{"compound": "BaLaGaO4", "space_group": "P212121", "method": "DFT-r2SCAN", "energy separation between the two highest valence bands [eV]": 0.00}
{"compound": "Mg3Se2S", "space_group": "Immm", "method": "DFT-r2SCAN", "energy separation between the two highest valence bands [eV]": 0.04}
{"compound": "LaTaN3", "space_group": "P1", "method": "DFT-r2SCAN", "energy separation between the two highest valence bands [eV]": 0.31}
{"compound": "CH3Cl3Sn", "space_group": "Pnma", "method": "r2SCAN+rVV10", "energy separation between the two highest valence bands [eV]": 0.00}
{"compound": "C9H13NO4", "space_group": "Cc", "method": "r2SCAN+rVV10", "energy separation between the two highest valence bands [eV]": 0.00}
{"compound": "Sc6MoO12", "space_group": "R-3", "method": "DFT-r2SCAN", "energy separation between the two highest valence bands [eV]": 0.12}
{"compound": "K2CaP2O7", "space_group": "P21/c", "method": "DFT-r2SCAN", "energy separation between the two highest valence bands [eV]": 0.00}
{"compound": "KNa2AlP2", "space_group": "Ibam", "method": "r2SCAN+rVV10", "energy separation between the two highest valence bands [eV]": 0.34}
{"compound": "C22H36N6NiO2S4", "space_group": "P-1", "method": "r2SCAN+rVV10", "energy separation between the two highest valence bands [eV]": 0.47}
{"compound": "C4H6N6O", "space_group": "Cc", "method": "r2SCAN+rVV10", "energy separation between the two highest valence bands [eV]": 0.00}
{"compound": "ZnIr2Te4", "space_group": "Fd-3m", "method": "r2SCAN+rVV10", "energy separation between the two highest valence bands [eV]": 0.00}
{"compound": "Ag2MgSiS4", "space_group": "I-42m", "method": "DFT-r2SCAN", "energy separation between the two highest valence bands [eV]": 0.00}
{"compound": "C8H10CdK2N2", "space_group": "C2/c", "method": "r2SCAN+rVV10", "energy separation between the two highest valence bands [eV]": 0.12}
{"compound": "ordered Sn0.125Ge0.875Te", "space_group": "R3m", "method": "r2SCAN+rVV10", "energy separation between the two highest valence bands [eV]": 0.34}
{"compound": "C6H6N2O4", "space_group": "Pc", "method": "r2SCAN+rVV10", "energy separation between the two highest valence bands [eV]": 0.00}
{"compound": "Ba2GeP2", "space_group": "P21/c", "method": "r2SCAN+rVV10", "energy separation between the two highest valence bands [eV]": 0.00}
{"compound": "C3H3F3N4", "space_group": "P21/c", "method": "r2SCAN+rVV10", "energy separation between the two highest valence bands [eV]": 0.00}
{"compound": "Cs2PtBr4Cl2", "space_group": "I4/mmm", "method": "r2SCAN+rVV10", "energy separation between the two highest valence bands [eV]": 0.31}
{"compound": "KTl2InBr6", "space_group": "R-3", "method": "r2SCAN+rVV10", "energy separation between the two highest valence bands [eV]": 0.15}
{"compound": "Zr3Ni4As4", "space_group": "I-42m", "method": "DFT-r2SCAN", "energy separation between the two highest valence bands [eV]": 0.00}
{"compound": "K3Mg2Cl6F", "space_group": "I4/mmm", "method": "r2SCAN+rVV10", "energy separation between the two highest valence bands [eV]": 0.00}
{"compound": "CsLiIn2Cl8", "space_group": "R-3", "method": "r2SCAN+rVV10", "energy separation between the two highest valence bands [eV]": 0.00}
{"compound": "Ag3HBr4", "space_group": "P21", "method": "r2SCAN+rVV10", "energy separation between the two highest valence bands [eV]": 0.24}
{"compound": "RaPbZrTiO6", "space_group": "P4mm", "method": "DFT-r2SCAN", "energy separation between the two highest valence bands [eV]": 0.71}
{"compound": "LiTl2RhBr6", "space_group": "P-3m1", "method": "r2SCAN+rVV10", "energy separation between the two highest valence bands [eV]": 0.00}
{"compound": "Sr2InGaTe5", "space_group": "Cmc21", "method": "r2SCAN+rVV10", "energy separation between the two highest valence bands [eV]": 0.00}
{"compound": "La3GaO6", "space_group": "Cmc21", "method": "DFT-r2SCAN", "energy separation between the two highest valence bands [eV]": 0.01}
{"compound": "Mg2Al2Se3S2", "space_group": "P-3m1", "method": "r2SCAN+rVV10", "energy separation between the two highest valence bands [eV]": 0.00}
{"compound": "BaZnOTe", "space_group": "Cmcm", "method": "r2SCAN+rVV10", "energy separation between the two highest valence bands [eV]": 0.15}
{"compound": "Ba4PHS2", "space_group": "Imma", "method": "r2SCAN+rVV10", "energy separation between the two highest valence bands [eV]": 0.22}
{"compound": "ordered Mg0.75Zn0.25O", "space_group": "R-3m", "method": "DFT-r2SCAN", "energy separation between the two highest valence bands [eV]": 0.00}
{"compound": "AgNb3O8", "space_group": "Cm", "method": "DFT-r2SCAN", "energy separation between the two highest valence bands [eV]": 0.22}